DFT results

crystal  symmetry  case  method  remark  result
Li₂O₆TeW  P2₁/c  -  DFT-r2SCAN  -  O 2p orbital occupancy per atom 4.9; occupied O 2p band centre relative to the VBM -2.48 eV
HfCl3  P63/mcm  -  r²SCAN+rVV10  -  CIELAB lightness L* 65; redness (a*) -9; yellowness (b*) 42; metric chroma C*ab 42
GaLiS₄Zn₂  I-42m  -  DFT (LDA)  -  lowest Γ-point phonon frequency excluding acoustic modes (imaginary reported as negative) 100.5 cm^-1
BeCd₃SeTe₃  R3m  -  DFT-HSE06  without LO-TO splitting  highest-frequency Γ mode without LO–TO splitting 517 cm^-1
CaNiSi  P4/nmm  -  DFT-r2SCAN  -  B0 68 GPa
NH4NaPO3F·H2O  Pc  -  r²SCAN+rVV10  -  average net Bader charge per Na atom 0.90 e; average net Bader charge per P atom 3.86 e; average net Bader charge per O atom -1.49 e; average net Bader charge per N atom -1.21 e; average net Bader charge per H atom 0.54 e; average net Bader charge per F atom -0.86 e
In2Se3  Imm2  Sn on In's site, in the growth that favours it most  r²SCAN+rVV10 with HSE06 band edges  further charges may be stable  formation energy for EF in the middle of the band gap 0.48 eV
CoTe₅  P2/m  under 1 GPa  PET-OMat-S (machine-learned potential)  doubtful  cell volume per atom 28.8 Å^3/atom
CaF₆KZn  Imma  -  DFT-r2SCAN  -  K 3p orbital occupancy per atom 6.0; occupied K 3p band centre relative to the VBM -9.52 eV; Zn 3d orbital occupancy per atom 9.7; occupied Zn 3d band centre relative to the VBM -4.59 eV; F 2p orbital occupancy per atom 5.7; occupied F 2p band centre relative to the VBM -1.68 eV
O₈Sr₂Zr₃  C2/m  under 4 GPa  DFT-r2SCAN  -  computed band gap 4.46 eV
C₉H₁₁Cl₂NO₂  C2/m  -  r²SCAN+rVV10  -  electron eff. mass (17° off the (100) normal) 4.2 m_e; effective electron mass in the b direction 7.9 m_e; electron effective mass at 17° from the c axis 12 m_e
La₂O₂Te (lanthanum oxytelluride)  I4/mmm  -  DFT-PBEsol  -  elastic modulus C33 104.6 GPa; elastic modulus C44 23.56 GPa; νH 0.286; vL (polycrystal) 4.275 km s⁻¹; polycrystalline transverse sound velocity 2.341 km s⁻¹; Debye temperature from elastic wave velocities 279.1 K
CeCs₂F₆Na elpasolite  -  -  DFT-HSE06  -  largest unsigned sphere-projected magnetic moment among cerium sites 0.93 μB
Ag₂Cl₈PbSr  P-1  -  r²SCAN+rVV10  -  Ag-site Vzz 0.44 ×10²¹ V/m²; (Vxx − Vyy)/Vzz at the Ag site 0.33; Sr-site Vzz -1.08 ×10²¹ V/m²; (Vxx − Vyy)/Vzz at the Sr site 0.24; unsigned quadrupole coupling constant (QCC) of Sr 7.95 MHz; highest ν_NQR(Sr) 1.32 MHz
AlCdCuTe₃  Cm  hole transport  r²SCAN+SOC  The undoped crystal's own electrons and holes change the coefficient by 10 μV/K or more up to 10¹⁸ per cm³ at 900 K, and the second set's often at heavier doping and lower temperature too. Those values hang on the gap, and on giving electrons and holes the same relaxation time. r2SCAN usually makes a gap too narrow. HSE06 gives these bands a gap of 1.36 eV  max. power factor/τ (T = 300 K) 6.6 ×10¹⁰ W/(m K² s); max. power factor/τ (T = 600 K) 18 ×10¹⁰ W/(m K² s); max. power factor/τ (T = 900 K) 30 ×10¹⁰ W/(m K² s)
BaGa₂MgZn  I-4m2  -  DFT-PBEsol  -  elastic modulus C33 78.20 GPa; elastic modulus C44 38.36 GPa; νH 0.219; vL (polycrystal) 4.135 km s⁻¹; polycrystalline transverse sound velocity 2.480 km s⁻¹; Debye temperature from elastic wave velocities 287.2 K
O₆Pa₂Pb  P-3m1  -  DFT-r2SCAN  -  rms vibrational amplitude of lead in the c direction at 298 K 0.113 angstrom; rms displacement of Pb perpendicular to c at 298 K 0.096 angstrom; rms vibrational amplitude of protactinium in the c direction at 298 K 0.058 angstrom; rms displacement of Pa perpendicular to c at 298 K 0.058 angstrom; rms vibrational amplitude of oxygen in the c direction at 298 K 0.090 angstrom; rms displacement of O perpendicular to c at 298 K 0.091 angstrom
CrMn₂O₉Pb₂  P-1  -  r²SCAN+U  -  Pb 6s orbital occupancy per atom 1.8; occupied Pb 6s band centre relative to the VBM -5.50 eV; Pb 6p orbital occupancy per atom 0.8; occupied Pb 6p band centre relative to the VBM -3.70 eV; Mn 3d orbital occupancy per atom 4.8; occupied Mn 3d band centre relative to the VBM -4.13 eV
Mg2Co3Zn  R-3m  -  DFT-r2SCAN  -  Mg-site Vzz -0.57 ×10²¹ V/m²; (Vxx − Vyy)/Vzz at the Mg site 0.00; unsigned quadrupole coupling constant (QCC) of Mg 2.73 MHz; highest ν_NQR(Mg) 0.818 MHz; Co-site Vzz -3.24 ×10²¹ V/m²; (Vxx − Vyy)/Vzz at the Co site 0.31
zincochromite (zinc chromite)  -  -  r²SCAN+U and HSE06  -  static dielectric constant 9.2
rhombohedral KIO3  R3m  -  PET-OMAD-S (machine-learned potential)  -  lowest Γ-point phonon frequency excluding acoustic modes (imaginary reported as negative) 95.11 cm^-1
As₅Ba₈F  I-4  -  r²SCAN+rVV10  has imaginary modes; without LO-TO splitting  highest-frequency Γ mode without LO–TO splitting 150 cm^-1
Hf₃N₅Zr₂  Cm  Hf_Zr⁰ center (site 1 of 2), 30-atom supercell  DFT-PBEsol  -  average outward movement of the atoms coordinating the defect site -0.032 angstrom; maximum change in position of a host atom 0.035 angstrom
Al₆Cu₃Rh  Pnnm  -  DFT-r2SCAN  -  interband part of Im ε(ω) at a photon energy of 3 eV 16; interband part of Im ε(ω) at a photon energy of 5 eV 7.4